DFT results

compound  space group  functional  result
ordered WGe0.5Si1.5  Amm2  MS-PBEl  unit cell volume 165.6 Å³; number of atoms in the cell 12
Mn13Fe3  Amm2  MACE-MPA-0 (machine-learned potential)  cell volume V (32 atoms) 353.9 Å³
Ge3SeTe2  Immm  r²SCAN  volume of the conventional unit cell 301.1 Å³; number of formula units Z 2
Ni4Cu2Ag2In3Sn  Imm2  r²SCAN  volume of the unit cell (Z = 2) 415.5 Å³
Sc3TaOs4  Im-3m  r²SCAN  unit cell volume (Z = 2) 258.9 Å³
rock-salt GeSe  Fm-3m  GGA-PBE  volume of the conventional unit cell 181.3 Å³; number of formula units Z 4
ZrNbO4  P-4m2  GGA-PBEsol  unit cell volume 64.07 Å³; number of atoms in the cell 6
Mn5Rh8C4  Amm2  GGA-PBE  unit cell volume (Z = 2) 419.2 Å³
Pd3Pt4Ge  I4/mmm  r²SCAN  unit cell volume (16 atoms) 240.2 Å³
Yb3Rh3Ga8  Immm  r²SCAN  conventional cell volume (Z = 2) 497.8 Å³
BeCdSi2P4  I-4  r²SCAN  unit cell volume (16 atoms) 302.1 Å³
ScICl  C2/m  r2SCAN+rVV10  unit cell volume (Z = 4) 335.4 Å³